lithium scandate (#141), at 300 K
functional: DFT-r2SCAN
lattice thermal conductivity: 5.7 W m-1 K-1
isotopically pure lattice thermal conductivity: 5.7 W m-1 K-1
polycrystalline lattice thermal conductivity (100 nm grain size): 3.9 W m-1 K-1
phonon thermal diffusivity: 1.8 mm²/s
volumetric heat capacity at constant volume: 3.14 MJ/(m³ K)
anharmonic linewidth/frequency (heat-capacity-weighted, %): 6.5

NaPb4S5 (Immm), (010) surface
functional: r²SCAN+rVV10
vacuum work function: 4.82 eV

Pd(AsF6)Br (P1)
functional: r²SCAN with spin–orbit coupling
r2SCAN gap with SOC: 0.26 eV

MgTa2Ir3Sb3 (Cc), As on Sb's site, site 4a at 0.27 0.42 0.75, in the growth that favours it most
functional: r²SCAN with HSE06 band edges
defect formation energy at the valence band maximum (q = 0): 0.30 eV

Zr3TaNb8 (R3m), +1% biaxial strain in the (10-10) plane
functional: GAM
N(E) within ~0.4 eV of E_F: 1.689 states/eV per atom

Ti9Ta7N24 (R-3), (0001) surface
functional: DFT-r2SCAN
surface energy per unit area: 1.28 J/m2

NaCaBiF6 (P3)
functional: DFT-r2SCAN
computed band-gap energy: 5.59 eV

ε-tricopper antimonide, V_Sb (q = 0), Sb-rich
functional: DFT-r2SCAN
change in total magnetic moment: 0.0 μB

Mg2FeTaO6 (#146)
functional: r²SCAN+U
ratio of bulk modulus to shear modulus: 1.98
speed of longitudinal sound waves: 7.08 km/s
shear sound velocity: 3.88 km/s
mean sound velocity v_m: 4.33 km/s
Debye temperature θ_D: 587 K
κ_L,min: 1.7 W m-1 K-1

Mg2SbN3 (#12)
functional: DFT-HSE06
total magnetic moment per atom: 0.00 μB per atom

LiMgAlH6 (P321)
functional: DFT-r2SCAN
vibrational free energy at 50 K: 152 meV per atom
vibrational free energy at 100 K: 151 meV per atom
vibrational free energy at 200 K: 148 meV per atom
vibrational free energy at 298 K: 141 meV per atom
vibrational free energy at 600 K: 96 meV per atom
vibrational free energy at 1000 K: -4 meV per atom

MgRu2O6 (P321)
functional: DFT-r2SCAN
mean Bader charge on magnesium atoms: 1.76 e
mean Bader charge on ruthenium atoms: 2.14 e
mean Bader charge on oxygen atoms: -1.00 e